First-principles data

| formula | symmetry | functional | result |
|---|---|---|---|
| S4Te3Y4 | C2/m, No. 12 | r2SCAN | cell volume V 614.3 Å³; number of atoms in the cell 22 |
| Cs2FeS2 | Ibam, No. 72 | LDA | cell volume V (Z = 4) 571.9 Å³ |
| AgPdSc2 | P4/mmm, No. 123 | HSE06 | cell volume V 76.44 Å³; number of formula units Z 1 |
| Cl5I2K3Mn2 | I4/mmm, No. 139 | r2SCAN+U+rVV10 | cell volume V (24 atoms) 690.0 Å³ |
| B2Co2N3Y3 | I4/mmm, No. 139 | r2SCAN | cell volume V 238.0 Å³; number of formula units Z 2; volume per atom 11.90 Å³ |
| bcc elemental rubidium | - | PBEsol+D3(BJ) | cell volume V 157.6 Å³; number of atoms in the cell 2; volume per atom 78.81 Å³ |
| thorium ditelluride | P4/nmm, No. 129 | r2SCAN+rVV10 | cell volume V 193.7 Å³; number of atoms in the cell 6 |
| CuSnTa | P6_3/mmc, No. 194 | r2SCAN | cell volume V 100.9 Å³; number of formula units Z 2 |
| SiZn23Zr6 | Fm-3m, No. 225 | r2SCAN | cell volume V 1848 Å³; number of formula units Z 4 |
| Hf2PtTi | P4/mmm, No. 123 | r2SCAN | cell volume V 75.48 Å³; number of formula units Z 1; volume per atom 18.87 Å³ |
| titanium monosilicide | Cmmm, No. 65 | MACE-MPA-0 (machine-learned potential) | cell volume V 57.73 Å³; number of formula units Z 2 |
| CuNiSc | Cmcm, No. 63 | r2SCAN | cell volume V 174.1 Å³; number of atoms in the cell 12; volume per atom 14.51 Å³ |
| Cl4ORbTa | P4, No. 75 | PBEsol | cell volume V (7 atoms) 185.4 Å³; volume per atom 26.48 Å³ |
| In2Pd | Fm-3m, No. 225 | PBEsol | cell volume V 256.7 Å³; number of atoms in the cell 12 |
| Li3Zn | Pm-3m, No. 221 | r2SCAN | cell volume V 66.41 Å³; number of atoms in the cell 4 |
| beta-strontium carbodiimide | - | PBE | cell volume V (hexagonal axes) 211.1 Å³; number of atoms in the cell 12 |
| TlPbIrO4 | Imma | r2SCAN | cell volume V 447.7 Å³; number of atoms in the cell 28 |
| zinc-blende indium monophosphide | - | revPBE | cell volume V (Z = 4) 218.4 Å³ |
| Ta2Ni3Ir2Pt | Pm | r2SCAN | cell volume V 109.4 Å³; number of formula units Z 1 |
| Ag3GeTe4 | I-42m, No. 121 | r2SCAN+rVV10 | cell volume V 488.5 Å³; number of atoms in the cell 16 |
| AsGa4P2Sb | I-4, No. 82 | GFN1-xTB (tight binding) | cell volume V 388.0 Å³; number of atoms in the cell 16; volume per atom 24.25 Å³ |
| arsenious sulfide | C2/m, No. 12 | rev-vdW-DF2 | cell volume V 423.7 Å³; number of atoms in the cell 20 |
| Al2CNOSc | R-3m, No. 166 | MACE-MPA-0 (machine-learned potential) | cell volume V (hexagonal axes) 405.7 Å³; number of atoms in the cell 36 |
| Pd3Sn | Fm-3m, No. 225 | r2SCAN | cell volume V 259.2 Å³; number of atoms in the cell 16 |